Computed values

[r2SCAN+rVV10] cubic AgScCs₂F₆ (Fm3̄m, cubic) (remark: doubtful: it includes the strain energy of another functional's geometry): formation energy = -3.3 eV per atom